Simulation summary

Ni₁₄In₇WTe₁₄(0001) slab [P6₃/m] by DFT (r2SCAN) (remark: on the W side of (0001), next to W) → barrier to splitting adsorbed CH4 in r2SCAN 0.47 eV, transition-state energy for splitting CH4 in r2SCAN -0.06 eV, energy of CH4's fragments side by side in r2SCAN -0.94 eV